## Ca2Fe(BO3)2 (space group C2/m)
r2SCAN+U results
number of 3d electrons per iron atom in filled states: 6.2
iron 3d band centre (filled states only, valence band top at zero): -3.41 eV
number of 2p electrons per boron atom in filled states: 1.1
boron 2p band centre (filled states only, valence band top at zero): -6.15 eV
number of 2p electrons per oxygen atom in filled states: 5.1
oxygen 2p band centre (filled states only, valence band top at zero): -4.41 eV

## TiP2Se6 (space group R3)
r2SCAN+rVV10 results
shortest P–P distance: 2.19 Å
shortest P–Se bond length: 2.20 Å
shortest Ti–Se bond length: 2.56 Å

## bismuth disulfide (space group P21), (100) surface plane, S-terminated, with S and BiS beneath, from the bulk band edges
HSE06 results
surface electron affinity χ: 4.47 eV

## Sc2ZrC4 (space group P4/mmm), spin-orbit: if heavy
linear response in r2SCAN results
λep (r2SCAN, with any SOC correction): 0.41

## BaTiAs2O8 (space group C2/m), neutral titanium antisite on the arsenic site (Ti(As)), cell size N_atoms = 36
LDA+U results
remark: doubtful: the moment doesn't fit the electron count, so bands are partly filled on this k-mesh
net spin magnetisation per cell: 0.716 μB
maximum spin magnetic moment on a single atom: 0.098 μB

## Cr2Ni5Rh2 (space group P-1)
r2SCAN results
partial DOS of Cr 3d states at EF per eV and Cr atom: 1.19
partial DOS of Ni 3d states at EF per eV and Ni atom: 1.12
partial DOS of Rh 4d states at EF per eV and Rh atom: 1.13

## Ni2IrGe (space group P4/mmm)
r2SCAN results
unscreened Drude plasma energy: 3.44 eV
minimum principal-axis bare plasma energy ħω_p,min: 3.11 eV
position of the lowest plasmon resonance: 18.63 eV
−ε′/ε″ (633 nm): 0.10
solar absorptance at zero transmittance: 37 %
luminous transmittance of a 10 nm thick film: 16 %

## Na4Ge2S5 (space group P-1)
r2SCAN results
number of 4s electrons per germanium atom in filled states: 1.2
germanium 4s band centre (filled states only, valence band top at zero): -9.28 eV
number of 4p electrons per germanium atom in filled states: 2.3
number of 3p electrons per sulfur atom in filled states: 4.9
sulfur 3p band centre (filled states only, valence band top at zero): -1.77 eV

## SrP (space group P63/mmc), wurtzite starting geometry
r2SCAN results
calculated E_gap: 0.00 eV

## ordered ZnSe0.9375S0.0625 (space group Cm), (043) surface plane
r2SCAN results
surface formation energy: 0.38 J m⁻²

## ScRhZn11 (space group C2/m)
r2SCAN results
Sc-site Vzz: -1.53 ×10²¹ V/m²
electric field gradient asymmetry η at the scandium nucleus: 0.13
magnitude of the Sc quadrupole coupling constant: 8.14 MHz
highest Sc NQR frequency: 1.74 MHz
Rh-site Vzz: -1.41 ×10²¹ V/m²
electric field gradient asymmetry η at the rhodium nucleus: 0.27

## Ni3In (space group Pm-3m)
r2SCAN results
incompressibility: 173 GPa